{"compound": "SrNiOsP2", "space_group": "I-4m2", "method": "HSE06 hybrid DFT", "calculated band gap [eV]": 0.0}
{"compound": "TiSn3S5Se3", "space_group": "R3m", "method": "MACE-MPA-0 (machine-learned potential)", "lowest zone-center optical phonon frequency (negative if imaginary) [cm⁻¹]": 46.30}
{"compound": "In2CrVO6", "space_group": "No. 146", "method": "r2SCAN+U", "saturation magnetisation μ_0M_s [T]": 0.52}
{"compound": "Ga5P4As", "space_group": "No. 82", "method": "DFT (PBEsol)", "elastic modulus C13 [GPa]": 57.81, "elastic modulus C33 [GPa]": 129.4, "elastic modulus C44 [GPa]": 64.75, "ν (Hill average)": 0.241, "Vickers hardness (empirical model) [GPa]": 7.707, "longitudinal acoustic velocity (polycrystalline average) [km s⁻¹]": 5.822}
{"compound": "Hg2SeTe", "space_group": "R3m", "system": "+4.5% biaxial strain in the (11-20) plane, other dimensions held", "method": "DFT (PBEsol)", "lowest zone-center optical phonon frequency (negative if imaginary) [cm⁻¹]": 20.34}
{"compound": "Zn2SbBr", "space_group": "No. 115", "method": "PET-OMAD-S (machine-learned potential)", "ΔHf [eV per atom]": -0.3}
{"compound": "AlSi5B23", "space_group": "No. 8", "method": "r2SCAN+rVV10", "rigidity modulus [GPa]": 128, "Young's modulus E [GPa]": 307}
{"compound": "(100) Cs2GeF2Cl4 surface", "space_group": "No. 139", "system": "film thickness 3.5 Å", "method": "HSE06 hybrid DFT", "E_vac − E_CBM [eV]": 2.3}
{"compound": "SmTmO3", "space_group": "No. 62", "method": "r2SCAN+rVV10", "ΔHf [eV per atom]": -3.9}
{"compound": "VO3", "space_group": "No. 12", "method": "GW (G0W0 from r2SCAN)", "calculated band gap [eV]": 3.3}
{"compound": "SmH2I", "space_group": "R-3m", "method": "r2SCAN+rVV10", "dNN(Sm–H) [Å]": 2.28, "dNN(Sm–I) [Å]": 3.15}
{"compound": "MgBeSn2As4", "space_group": "No. 82", "system": "Mg antisite on the Sn site, Wyckoff position 2d (0, 0.5, 0.75), growth conditions most favorable for the defect", "method": "r2SCAN+rVV10 with HSE06 band edges", "remark": "further charges may be stable", "formation energy (charge -1, Fermi level at VBM) [eV]": 2.09, "formation energy (charge -2, Fermi level at VBM) [eV]": 2.28}
{"compound": "Fe9Ti7O24", "space_group": "P1", "method": "r2SCAN+U", "average volume per atom [Å^3/atom]": 11}
{"compound": "InTe3", "space_group": "No. 63", "method": "r2SCAN+rVV10", "average Bader volume per In atom [Å^3]": 21.5, "average Bader volume per Te atom [Å^3]": 33.8}
{"compound": "Zr2Ru5SiB2", "space_group": "No. 127", "method": "r2SCAN meta-GGA", "principal component of the electric field gradient at the zirconium site [×10²¹ V/m²]": -7.03, "Zr quadrupolar asymmetry parameter ηQ": 0.64, "magnitude of CQ(Zr) [MHz]": 29.9, "highest nuclear quadrupole resonance frequency of zirconium [MHz]": 8.40, "principal component of the electric field gradient at the silicon site [×10²¹ V/m²]": 2.68, "Si quadrupolar asymmetry parameter ηQ": 0.00}
{"compound": "RbUO3I", "space_group": "P21/m", "method": "r2SCAN+rVV10", "mean Bader effective charge QB of Rb [e]": 0.88, "mean Bader effective charge QB of U [e]": 2.91, "mean Bader effective charge QB of O [e]": -1.06, "mean Bader effective charge QB of I [e]": -0.61}